Simulation summary

Fe2Co3 [C2/m] / r2SCAN+SOC / magnetic hardness parameter κ: 0.22 / spin-only magnetisation: 2.34 T
Fe5NiRh6 [Cmmm] / r2SCAN+SOC / magnetic hardness parameter κ: 0.32 / spin-only magnetisation: 1.75 T
MnFePd4Ga2 [P4/mmm] / r2SCAN+SOC / magnetic hardness parameter κ: 0.52 / theoretical maximum energy product: 128 kJ/m³ / spin-only magnetisation: 0.80 T
Ti5VCo6 [Immm] / r2SCAN+SOC / magnetic hardness parameter κ: 0.21 / spin-only magnetisation: 0.51 T